First-principles data

formula	symmetry	system	functional	result
Na2Ce2USe6	C2/m, #12	-	DFT-HSE06	computed band gap 2.42 eV
MgBeGeO4	I-4, #82	-	r2SCAN shifted to the HSE06 gap	long-wavelength limit of the optical refractive index n_∞ 1.67; optical permittivity ε_opt 2.80; index of refraction at 589 nm 1.69; birefringence in the long-wavelength limit 0.002; birefringence (λ = 589 nm) 0.001; Abbe's number 59
MnSnS4	P2/m	-	r2SCAN+rVV10	Pugh ratio (K/G) 1.63; longitudinal wave velocity 4.11 km s⁻¹; transverse acoustic velocity 2.39 km s⁻¹; average sound velocity 2.65 km s⁻¹; Debye temp. 286 K; κ_L,min 0.65 W/m-K
BaSi(PO4)2	C2/m	(11-2) surface	DFT-r2SCAN	VBM depth below vacuum 7.49 eV
Ba3Au4Zn7	C2/m, #12	-	DFT-r2SCAN	avg. Bader vol. (Ba) 26.1 Å³; avg. Bader vol. (Au) 29.5 Å³; avg. Bader vol. (Zn) 18.1 Å³
Hf2IrAu3	P4mm	-	DFT-r2SCAN	computed band gap 0.00 eV
As2Te5	C2/m, #12	-	r2SCAN+rVV10	vibrational Helmholtz energy A_vib at 50 K 17 meV per atom; vibrational Helmholtz energy A_vib at 100 K 9 meV per atom; vibrational Helmholtz energy A_vib at 200 K -23 meV per atom; vibrational Helmholtz energy A_vib at 298 K -66 meV per atom; vibrational Helmholtz energy A_vib at 600 K -243 meV per atom; vibrational Helmholtz energy A_vib at 1000 K -537 meV per atom
TaNiS3	P21/m, #11	-	r2SCAN+rVV10	electric field gradient V_zz at Ni -4.34 ×10²¹ V/m²; (V_xx − V_yy)/V_zz at the Ni site 0.33; magnitude of C_Q(Ni) 17.0 MHz; max. NQR freq. (Ni) 8.65 MHz; electric field gradient V_zz at Ta 16.9 ×10²¹ V/m²; (V_xx − V_yy)/V_zz at the Ta site 0.43
SrGa2B2O7	Cmcm, #63	-	GW (G0W0@r2SCAN)	computed smallest direct band-gap energy E_g,dir 7.25 eV; VBM quasiparticle weight Z 0.79; spectral weight of the quasiparticle peak at the CBM 0.86; computed band gap with SOC 7.16 eV; computed E_g^dir (with SOC) 7.25 eV
Na2LiGdI6	C2, #5	-	r2SCAN+rVV10	NN Li–I separation 3.00 Å; NN Gd–I separation 3.05 Å; NN Na–I separation 3.13 Å
Y8Si5As	I-4, #82	-	DFT-r2SCAN	unscreened plasma frequency 1.60 eV; r.m.s. Fermi speed 1.70 ×10⁵ m/s; ρλ 35.4 ×10⁻¹⁶ Ω m²; ħω_p,min 1.55 eV; ħω_p (max) 1.70 eV; electrical resistivity times electron mean free path (ρ·λ) for transport along the best axis 32.2 ×10⁻¹⁶ Ω m²
HfZrMnRh	F-43m	-	DFT-r2SCAN	formation energy per atom -0.42 eV/atom